Computed values

Task: estimate the HSE12s result for a substitutional As impurity at the Si site in A15 Nb3Si (space group Pm-3n) (1 in 8).
Answer: density of states within about 0.4 eV of the Fermi level 0.863 states/eV per atom

Task: estimate the GGA-PBEsol result for a neutral vacancy on the C sublattice in VW3CN3 (space group P3m1) (32-atom cell).
Answer: density of states within about 0.4 eV of the Fermi level 0.450 states/eV per atom

Q: What does HSE give for a substitutional Si impurity at the Ge site in Sc3NiGa3Ge2 (space group P31m) (1 in 6)?
A: The density of states within about 0.4 eV of the Fermi level is 0.379 states/eV per atom.

Q: What does HSE12 give for Bi substituting for Sn in HfPd9Sn2 (space group P4/mmm) (1 in 4)?
A: The density of states within about 0.4 eV of the Fermi level is 0.185 states/eV per atom.

Q: What does HISS give for a neutral Si-on-Ta antisite defect in HfTa2WSi2 (space group Fmm2) (36-atom cell)?
A: The density of states within about 0.4 eV of the Fermi level is 0.404 states/eV per atom.

Q: What does r²SCAN give for a substitutional Cl impurity at the O site (site 3 of 3) in KBa3Nb4O12 (space group P4/mmm) (1 in 24)?
A: The density of states within about 0.4 eV of the Fermi level is 0.251 states/eV per atom.

Q: What does GGA-PBEsol give for Ta7Mo (space group P2/m)?
A: The density of states within about 0.4 eV of the Fermi level is 1.203 states/eV per atom.

Task: estimate the GGA-PBEsol result for Ba5Hf4Te13 (space group I4/mmm).
Answer: density of states within about 0.4 eV of the Fermi level 0.192 states/eV per atom

Q: What does r²SCAN give for a substitutional Cl impurity at the S site in CrS2 (space group Pa-3) (6.25% Cl)?
A: The density of states within about 0.4 eV of the Fermi level is 0.176 states/eV per atom, the spin polarisation near the Fermi level is 46.99 %, the net spin moment of the cell is 17.28 μB and the largest spin moment on one atom is 2.892 μB.

Q: What does optPBE-vdW give for In substituting for Sn in SnCo3Ge2 (space group P6/mmm) (1 in 6)?
A: The density of states within about 0.4 eV of the Fermi level is 0.607 states/eV per atom.

Q: What does r²SCAN give for NbMnAl (space group P63/mmc) (spins ferromagnetic)?
A: The density of states within about 0.4 eV of the Fermi level is 0.549 states/eV per atom, the spin polarisation near the Fermi level is 7.93 % and the largest spin moment on one atom is 3.457 μB.

Task: estimate the vdW-DF result for ordered CrSb0.25P1.75 (space group P1) (at 20 GPa).
Answer: density of states within about 0.4 eV of the Fermi level 0.355 states/eV per atom

Q: What does mTASK give for ordered Sr0.5Ca0.5MgCu2 (space group P4/mmm)?
A: The density of states within about 0.4 eV of the Fermi level is 0.388 states/eV per atom.

Task: estimate the LDA result for a neutral Ag-on-Cu antisite defect (next to 2 Ag, 4 Cu, 2 Ni and 4 Sn) in NiAg5Cu6Sn4 (space group Pm) (32-atom cell).
Answer: density of states within about 0.4 eV of the Fermi level 0.309 states/eV per atom

Task: estimate the GGA-PBEsol result for a substitutional Be impurity at the Fe site in Fe2O3 (space group R-3c) (12.5% Be).
Answer: density of states within about 0.4 eV of the Fermi level 0.648 states/eV per atom, spin polarisation near the Fermi level -55.31 %, net spin moment of the cell 12 μB and largest spin moment on one atom 3.608 μB

Task: estimate the HSE result for CaYRhPd (space group F-43m).
Answer: density of states within about 0.4 eV of the Fermi level 0.357 states/eV per atom